Computed values

| Compound | Method | Remark | Refractive index at 633 nm |
|---|---|---|---|
| a-In0.78Ge0.22Ox | r²SCAN with HSE06's shift | a learned potential made the glass | 2.049 |
| a-Ga0.47Zn0.27Al0.14In0.12O1.36 | r²SCAN with HSE06's shift | a learned potential made the glass | 1.895 |
| a-BH (atomic ratio B:H = 66:34, 1.306 g/cm3) | r²SCAN with HSE06's shift | a learned potential made the glass; this method failed a lab check: refractive index | 2.220 |
| amorphous Si58H22C20 at 1.937 g/cm³ | r²SCAN with HSE06's shift | a learned potential made the glass; this method failed a lab check: refractive index | 3.059 |
| amorphous Si58C42 at 2.380 g/cm³ | r²SCAN with HSE06's shift | a learned potential made the glass; this method failed a lab check: refractive index | 3.160 |
| a-Zn0.48Ga0.22Sn0.18In0.12O1.35 | r²SCAN with HSE06's shift | a learned potential made the glass | 2.013 |
| a-Zn0.67In0.17W0.16O1.4 | r²SCAN with HSE06's shift | a learned potential made the glass | 2.051 |
| amorphous B62N29C9 at 3.236 g/cm³ | r²SCAN with HSE06's shift | a learned potential made the glass; this method failed a lab check: refractive index | 2.749 |
| a-In0.88Sn0.07Si0.05Ox | r²SCAN with HSE06's shift | a learned potential made the glass | 2.097 |
| amorphous In38Ga32Zn30 oxide | r²SCAN with HSE06's shift | a learned potential made the glass | 2.049 |
| a-Si3N (2.448 g/cm3) | r²SCAN with HSE06's shift | a learned potential made the glass; this method failed a lab check: refractive index | 3.581 |
| amorphous Zn36Sn30Ga29In5 oxide | r²SCAN with HSE06's shift | a learned potential made the glass | 2.020 |
| amorphous Zn40Sn33Ga27 oxide | r²SCAN with HSE06's shift | a learned potential made the glass | 2.031 |
| a-In0.56Sn0.36Ge0.08O1.72 | r²SCAN with HSE06's shift | a learned potential made the glass | 2.091 |